| formula | space group | system | functional | remark | result |
|---|---|---|---|---|---|
| C4Br4S3 | P-1 | - | PBEsol+D3(BJ) | - | average volume per atom 20.3 A^3/atom |
| Ba₃S₄I₂ | C2/c | I-site F (F_I), in equilibrium with the phases into which the crystal would decompose | r²SCAN+rVV10 with HSE06 band edges | further charges may be stable | formation energy in the 0 charge state with the Fermi level at the valence band maximum 1.31 eV |
| As₂S₅ | Fdd2 | mobile holes (h⁺) | r²SCAN + spin-orbit coupling | - | maximum power factor divided by relaxation time at 300 K 11 ×10¹⁰ W/(m K² s); maximum power factor divided by relaxation time at 600 K 20 ×10¹⁰ W/(m K² s); maximum power factor divided by relaxation time at 900 K 22 ×10¹⁰ W/(m K² s) |
| PtPd₃Fe | Cm | - | EAM (force field) | - | GH 63.75 GPa; Hill Young's modulus EH 174.3 GPa; Γ-point frequency of the computational cell's topmost phonon branch 214.4 cm^-1; mixing enthalpy with respect to I4/m FePt₄ and I4/m FePd₄ 28.95 meV atom⁻¹; νH 0.367; vL (polycrystal) 4.737 km s⁻¹ |
| ReCl₃ | R-3m | - | r²SCAN+rVV10 | - | rate of change of the band gap with pressure -175 meV/GPa; computed volumetric deformation potential of the energy gap 2.12 eV; computed slope of the minimum direct gap vs. ln(V/V0) 1.69 eV; bulk modulus under hydrostatic loading 12.1 GPa |
| RhNiF₆ | P312 | - | PBEsol | - | polycrystalline transverse sound velocity 2.897 km s⁻¹; elastic Debye temperature θD 429.8 K |
| Co₂TiSc | P4/mmm | - | r²SCAN | - | saturation magnetic polarisation Js 0.22 T; spin polarization of the density of states at the Fermi level 62 % |
| SrCa4S5 | C2/m | - | MACE-MPA-0 (machine-learned potential) | - | softest optical mode frequency at q = 0 (negative if unstable) 93.53 cm^-1 |
| HfTi8 | I4/mmm | - | r²SCAN | - | CIE 1976 lightness 76; CIE a* 3; b* 1; metric chroma C*ab 3 |
| LuHoGe₂O₇ | P4₁2₁2 | chemically disordered alloy | r²SCAN | - | ΔE_mix 0.3 meV atom⁻¹; interaction parameter of mixing Ω_mix 0.006 eV per shared site; crystallographic density Dx 7.08 g/cm^3; volume expansion relative to Vegard's rule 0.0 % |
| Sc₈C₃OS₃ | R-3m | - | r²SCAN | - | DOS(EF) 0.35 per eV per atom |
| VMn₂Se₃ | P2₁/m | - | r²SCAN+rVV10 | - | ratio of bulk modulus to shear modulus 1.67; speed of longitudinal sound waves 3.08 km s⁻¹; transverse speed of sound 1.78 km s⁻¹; vm 1.97 km s⁻¹; θ_Debye 212 K; κ_min 0.48 W m-1 K-1 |
| Ti₂HfBa₃N₆ | C2/m | - | r²SCAN | - | magnetization M 0.00 μB per atom |
| Sc2MnSi2 | P4/mbm | - | r²SCAN | - | average Bader volume per Sc atom 11.4 Å^3; average Bader volume per Mn atom 17.9 Å^3; average Bader volume per Si atom 22.6 Å^3 |
| CsScS2 | R-3m | - | LAK | - | hole effective mass (harmonic mean over directions) 0.582 m0 |
| α-Al₄SiC₄ | - | - | r²SCAN | - | average self-force constant of Al 274 N/m; average self-force constant of Si 322 N/m; average self-force constant of C 318 N/m |